LaTa2Ir2 (I4/mmm, No. 139) was studied in DFT (r2SCAN), where its quadrupole coupling size (Ta) equals 1271 MHz and its highest NQR line (Ta) equals 272 MHz. W3Mo (P2/m, No. 10) was studied in DFT (r2SCAN), where its electron phonon coupling lambda equals 0.29, its three lowest branches share of lambda equals 27 %, its superconducting temperature equals 0.00 K, its superconducting temperature anisotropic equals 0.00 K, its Sommerfeld coefficient with phonon enhancement equals 5.0 mJ/(K² mol of formula units) and its states of both spins at Fermi level equals 0.41 per eV per atom. The point defect H_i in scheelite-type zirconium orthosilicate was studied in hybrid DFT (HSE06), where its transition level above valence band (+1/-1) equals 4.68 eV and its transition level below conduction band (+1/-1) equals 1.30 eV. Cu2CdP8 (C2/c, No. 15) was studied in r2SCAN+rVV10, where its shear modulus equals 28 GPa and its Young's modulus equals 76 GPa. 2H-tungsten disulphide was studied in r2SCAN+rVV10, where its formation energy equals -0.91 eV/atom. When it is measured, the formation enthalpy is -62 kcal/mol (298 K). C6H10CdCl4N2 (P21/c) was studied in r2SCAN+rVV10, where its highest phonon frequency equals 3203 cm-1, its mean phonon frequency equals 1056 cm-1, its Debye temperature of the mean phonon frequency equals 2026 K, its widest phonon gap equals 1372 cm-1, its zero point energy equals 196.5 meV/atom and its isochoric specific heat at 298 K equals 0.709 J/(g K). Cd2Zn4S3Se3 (P3m1, No. 156) (+0.5% equibiaxial strain in (10-10)) was studied in DFT-LDA, where its calculated band gap equals 0.56 eV. scandium thiophosphate (ScPS4) (P-1, No. 2) was studied in hybrid DFT (HSE06), where its calculated least direct gap equals 2.89 eV. Zr6SiSb2(0001) surface (P-62m, No. 189) (Zr3Sb2-terminated, with Zr3Si beneath) was studied in DFT (r2SCAN), where its work function equals 3.82 eV. Dy6FeTe2 (P-62m) was studied in r2SCAN+rVV10, where its mean on site force constant (Dy) equals 85 N/m, its mean on site force constant (Fe) equals 80 N/m and its mean on site force constant (Te) equals 90 N/m. cubic indium(III) nitride was studied in HSE06+SOC, where its undoped Seebeck coefficient (300 K) equals -641 μV/K, its undoped Seebeck coefficient (600 K) equals -286 μV/K and its undoped Seebeck coefficient (900 K) equals -178 μV/K. Zr2TiNi4P4 (Pm) was studied in DFT (r2SCAN), where its reflectance (450 nm) equals 45 %, its reflectance (550 nm) equals 51 %, its reflectance (633 nm) equals 50 % and its reflectance (650 nm) equals 51 %.